DFT results

GGA-PBE predicts that FeCo2Pd5 (Pm) (remark: another spin order may be lower) has a total spin moment per formula unit of 8.23 μB.
r2SCAN meta-GGA predicts that cubic Sc₃In₅O₁₂ (Ia3̄d) has a magnetic moment of 0.00 μB/formula unit.
r2SCAN+rVV10 predicts that rhombohedral Be₂PF (R3̄m) has a total magnetic moment of 0.00 μB/formula unit.
r2SCAN meta-GGA gives HfTiCu (P4/nmm) a total spin moment of 0.00 μB per formula unit.
r2SCAN+U gives clinopyroxene CaMnGe₂O₆ a magnetic moment of 0.00 μB per formula unit.
r2SCAN+rVV10 predicts that tetragonal MgHgSi₂As₄ (I4̄2m) has a net moment per formula unit of 0.00 μB.
r2SCAN meta-GGA gives triclinic CuGe₁₂Si₁₆P₃ (P1) a magnetic moment of 0.00 μB/formula unit.
r2SCAN meta-GGA predicts that tetragonal SrRuSn₄ (I4/mcm) has a total magnetization of 0.00 μB per formula unit.